First-principles data

r2SCAN+D4 run on trigonal Bi2Ge2Te3Se2 [P-3m1, no. 164] finished: unit-cell volume = 261.3 Å³, number of atoms in the cell = 9
LDA run on trigonal ZrMoCN [P3m1, no. 156] finished: unit-cell volume = 44.60 Å³, number of formula units Z = 1, volume per atom = 11.15 Å³
PBEsol run on monoclinic HfZrSi4C6 [Cm, no. 8] finished: unit-cell volume = 287.7 Å³, number of formula units Z = 2
PBE run on CdZnSeTe [P3m1] finished: unit-cell volume (4 atoms) = 117.8 Å³
rev-vdW-DF2 run on Ag finished: unit-cell volume (4 atoms) = 69.98 Å³, volume per atom = 17.50 Å³
r2SCAN run on tetragonal Sr4BiTe2Br [I4/mmm, no. 139] finished: unit-cell volume (16 atoms) = 600.6 Å³
N12 run on CrTiSi3C5 [P3m1] finished: unit-cell volume = 107.0 Å³, number of formula units Z = 1
r2SCAN run on monoclinic CSi3 [C2/m, no. 12] finished: unit-cell volume (16 atoms) = 240.2 Å³
r2SCAN run on monoclinic Na5(N3)Cl4 [C2/m, no. 12] finished: unit-cell volume = 476.6 Å³, number of atoms in the cell = 24, volume per atom = 19.86 Å³
r2SCAN+rVV10 run on WNb3STe7 [Pm] finished: unit-cell volume (12 atoms) = 307.9 Å³, volume per atom = 25.66 Å³
PET-OMat-S (machine-learned potential) run on rhombohedral Pb3GeO8 [R-3, no. 148] finished: unit-cell volume (hexagonal axes, Z = 3) = 442.9 Å³
r2SCAN run on orthorhombic YCoGa2 [Cmmm, no. 65] finished: unit-cell volume (Z = 4) = 286.7 Å³, volume per atom = 17.92 Å³
PBE run on cubic Cs2LiVO4 [F-43m, no. 216] finished: unit-cell volume (Z = 4) = 607.7 Å³
r2SCAN+rVV10 run on orthorhombic Ca5Al2Sb6 [Pbam, no. 55] finished: unit-cell volume = 751.7 Å³, number of formula units Z = 2
r2SCAN run on Rh3In [Pmmn] finished: unit-cell volume = 120.9 Å³, number of formula units Z = 2
vdW-DF3-opt2 run on monoclinic Sr3Ca3GeO8 [C2/m, no. 12] finished: unit-cell volume (Z = 2) = 461.1 Å³, volume per atom = 15.37 Å³
r2SCAN+rVV10 run on tetragonal ZnCdPbO3 [P4mm, no. 99] finished: unit-cell volume = 189.3 Å³, number of atoms in the cell = 12, volume per atom = 15.78 Å³
PBE run on alpha-quartz-type FePO4 (remark: not the ground state) finished: unit-cell volume (18 atoms) = 269.8 Å³
HSE06 run on cubic IrPtGe [F-43m, no. 216] finished: unit-cell volume = 190.2 Å³, number of formula units Z = 4, volume per atom = 15.85 Å³
r2SCAN run on orthorhombic SrPbO3 [Imma, no. 74] finished: unit-cell volume (20 atoms) = 298.5 Å³
PET-OMat-S (machine-learned potential) run on cubic Sr2InPO6 [Fm-3m, no. 225] finished: unit-cell volume (Z = 4) = 472.9 Å³
HSE06 run on tetragonal BaLaCuS4 [I4mm, no. 107] finished: unit-cell volume = 312.1 Å³, number of formula units Z = 2
r2SCAN run on rhombohedral Nb3Br8 [R-3m, no. 166] finished: unit-cell volume (hexagonal axes, Z = 6) = 1792 Å³
PET-OMat-S (machine-learned potential) run on LiRuIn2 [Fm-3m] finished: unit-cell volume (16 atoms) = 278.0 Å³